DFT results

[PET-OMat-S (machine-learned potential)] trigonal Cd2PbS2Te in P3m1: conventional cell volume (Z = 1) = 196.7 Å³
[MACE-MPA-0 (machine-learned potential)] tetragonal Co4Si in I4/m: unit cell volume = 106.9 Å³, number of atoms in the cell = 10